Calculated properties

tetragonal tristrontium silicate (Sr3SiO5) (space group No. 140); r2SCAN; frequency of the strongest IR mode: 910 cm^-1; intensity of the strongest IR band: 1434 km/mol; total intensity of the IR-active modes: 5537 km/mol; highest polar LO phonon frequency: 1005 cm^-1
rhombohedral CdGaSbS (space group No. 160); r2SCAN+rVV10 and r2SCAN; frequency of the strongest IR mode: 307 cm^-1; intensity of the strongest IR band: 401 km/mol; total intensity of the IR-active modes: 1041 km/mol; highest polar LO phonon frequency: 344 cm^-1